{"compound": "VSn", "space_group": "I4/mmm", "method": "PBEsol+DMFT", "electronic heat capacity coefficient γ [mJ/(mol K²)]": 6.036}
{"compound": "RhSbY", "space_group": "F4̄3m, No. 216", "system": "(110) surface plane, film thickness 4.6 Å", "method": "PBEsol+DMFT", "electronic heat capacity coefficient γ [mJ/(mol K²)]": 4.731}
{"compound": "CoIrRhV", "space_group": "Pmmm, No. 47", "method": "PBEsol+DMFT", "electronic heat capacity coefficient γ [mJ/(mol K²)]": 6.984}
{"compound": "Ti6IrCu", "space_group": "Pm-3", "method": "PBEsol+DMFT", "electronic heat capacity coefficient γ [mJ/(mol K²)]": 38.936}
{"compound": "Fe₂La₃O₃P₂", "space_group": "I4/mmm, No. 139", "system": "+4.5% [100]/[001] shear strain", "method": "PBEsol+DMFT", "electronic heat capacity coefficient γ [mJ/(mol K²)]": 14.23}
{"compound": "HfNbSi₄W₂", "space_group": "Pmm2, No. 25", "method": "PBEsol+DMFT", "electronic heat capacity coefficient γ [mJ/(mol K²)]": 9.904}
{"compound": "NbN", "space_group": "Fm-3m", "method": "PBEsol+DMFT", "electronic heat capacity coefficient γ [mJ/(mol K²)]": 2.416, "experimental value": "NbN (phase not stated): Sommerfeld coefficient 2.6 mJ/(mol K²) (low-temperature specific heat)"}
{"compound": "C₂N₂NbTa₃", "space_group": "P6̄m2, No. 187", "system": "(112̄0) surface plane, film thickness 4.5 Å", "method": "PBEsol+DMFT", "electronic heat capacity coefficient γ [mJ/(mol K²)]": 14.280}